Computed values

We ran DFT (r2SCAN) on FePd₅S in P4/mmm and found that its orbital-resolved DOS at E_F for Fe 3d (eV⁻¹ per Fe atom) is 0.77, its orbital-resolved DOS at E_F for Pd 4d (eV⁻¹ per Pd atom) is 0.33 and its orbital-resolved DOS at E_F for S 3p (eV⁻¹ per S atom) is 0.43.